According to r2SCAN with HSE06 band edges, Sn_Bi in ErBi2O4Cl (P4/mmm) (remark: 4f levels left out) has a trap level Et − Ev (0/+1) of 1.26 eV, a donor ionization energy (0/+1) of 1.19 eV, an acceptor ionization energy (-1/0) of 1.73 eV and a trap depth Ec − Et (-1/0) of 0.72 eV.
According to r2SCAN with HSE06 band edges, Mo on Lu's site in Na2LuMoO4(PO4) (Ibca) has a trap level Et − Ev (+2/+3) of 1.57 eV, a trap depth Ec − Et (+2/+3) of 4.15 eV, a trap level Et − Ev (+1/+2) of 2.40 eV, a trap depth Ec − Et (+1/+2) of 3.32 eV, a trap level Et − Ev (0/+1) of 3.70 eV and a donor ionization energy (0/+1) of 2.01 eV.
At the HSE06 level, Pb on Bi's site in Bi3In5S12 (C2/m) (site 4i at 0.45 0 0.29) shows a trap level Et − Ev (-1/+1) of 0.22 eV and a trap depth Ec − Et (-1/+1) of 1.87 eV.
According to r2SCAN with HSE06 band edges, Al_Ti in TiGe2O6 (C2/c) has an acceptor ionization energy (-1/0) of 1.71 eV and a trap depth Ec − Et (-1/0) of 3.42 eV.
According to r2SCAN+rVV10 with HSE06 band edges, V_Ga in InGa2Te3 (C2/m) (4i site at (0.24, 0, 0.29)) (remark: further charges may be stable) has an acceptor ionization energy (-1/0) of 0.05 eV, a trap depth Ec − Et (-1/0) of 1.56 eV, a trap level Et − Ev (-2/-1) of 1.42 eV, a trap depth Ec − Et (-2/-1) of 0.19 eV, a trap level Et − Ev (-3/-2) of 1.45 eV and a trap depth Ec − Et (-3/-2) of 0.17 eV.
At the HSE06 level, C on O's site in amorphous Si4O5N2 (mean over sites) (remark: this method failed its lab check in oxides; a learned potential made the glass; HSE06 spreads holes too much in silica) shows a trap level Et − Ev (-2/-1) of 4.03 eV, a trap depth Ec − Et (-2/-1) of 1.42 eV, a trap level Et − Ev (-1/+1) of 2.24 eV and a trap depth Ec − Et (-1/+1) of 3.22 eV.
According to DD-RSH-CAM, Gd_Ta in B-Ta2O5 (remark: further charges may be stable; 4f levels left out) has an acceptor ionization energy (-1/0) of 1.61 eV, a trap depth Ec − Et (-1/0) of 4.10 eV, a trap level Et − Ev (-2/-1) of 2.14 eV and a trap depth Ec − Et (-2/-1) of 3.57 eV.
At the HSE06 level, Ho_Li in Li2(OH)I (Pnma) (remark: 4f levels left out) shows a trap level Et − Ev (+1/+2) of 3.51 eV, a trap depth Ec − Et (+1/+2) of 1.94 eV, a trap level Et − Ev (0/+1) of 4.52 eV, a donor ionization energy (0/+1) of 0.93 eV, an acceptor ionization energy (-1/0) of 5.23 eV and a trap depth Ec − Et (-1/0) of 0.22 eV.